Crystal, System, Functional, Remark, Result
Al42.86N14.29O42.86 glass, "Cl on the N site, average over sites, Fermi level at the valence band maximum, referenced to the Cl2 and N2 molecules", r2SCAN meta-GGA, the same calculation in HSE06 failed its lab check in oxides; a learned potential made the glass, formation energy in charge state +2 -2.17 eV; formation energy in charge state +1 0.69 eV; formation energy in charge state 0 3.32 eV
Al40O60 glass, "Sb on the Al site, site-averaged, E_F at the VBM, relative to rhombohedral Sb and fcc Al", r2SCAN meta-GGA, the same calculation in HSE06 failed its lab check; a learned potential made the glass, formation energy in charge state +2 3.35 eV; formation energy in charge state +1 4.92 eV; formation energy in charge state 0 5.83 eV; formation energy in charge state -1 9.88 eV
Hf16.67Si16.67O66.67 glass, "Ca on the Hf site, site-averaged, E_F at VBM, μ from fcc Ca and hcp Hf", r2SCAN meta-GGA, the same calculation in HSE06 failed its lab check; a learned potential made the glass, formation energy in charge state 0 4.88 eV; formation energy in charge state -1 5.91 eV; formation energy in charge state -2 6.90 eV
Ta28.57O71.43 glass, "Cr on the Ta site, site average, Fermi energy at the valence-band edge, relative to body-centred cubic chromium and tantalum, both bcc", r2SCAN meta-GGA, the same calculation in HSE06 failed its lab check; a learned potential made the glass, formation energy in charge state +1 3.68 eV; formation energy in charge state 0 4.88 eV; formation energy in charge state -1 6.41 eV; formation energy in charge state -2 8.31 eV; formation energy in charge state -3 11.76 eV
Y40O60 glass, "N on the O site, average over sites, Fermi level at the valence band maximum, referenced to the N2 and O2 molecules", r2SCAN meta-GGA, the same calculation in HSE06 failed its lab check; a learned potential made the glass, formation energy in charge state +1 4.17 eV; formation energy in charge state 0 5.53 eV; formation energy in charge state -1 6.93 eV